According to HSE06, HfAsTe [Immm] has a calculated energy gap including spin-orbit interaction of 0.00 eV.